First-principles data

AuRh2Sn4 (R-3m) was studied in r2SCAN, where its convex hull distance ΔE_hull equals 8 meV atom⁻¹, its cohesive energy Ec equals 4.27 eV atom⁻¹, its density of states at the Fermi energy equals 0.38 per eV per atom, its bare electronic specific heat coefficient γ equals 6.23 mJ/(mol K²), its volumetric mass density equals 9.93 g cm⁻³ and its formation energy with SOC equals -0.357 eV atom⁻¹.

The (110) surface of Cr3C2 (Cmcm) (5.3 Å film) was studied in PBEsol+DMFT, where its Sommerfeld coefficient γ equals 13.480 mJ/(mol K²).

Within PET-OMAD-S (machine-learned potential), BaCa2As2 (P-3m1) is found to have a S at 298.15 K of 198.85 J/(mol K).

F13Li7Mg3O3Sr3 (P4/nmm) was studied in r2SCAN, harmonic, at constant volume, where its harmonic heat capacity at 298 K by r2SCAN equals 597 J/(mol K).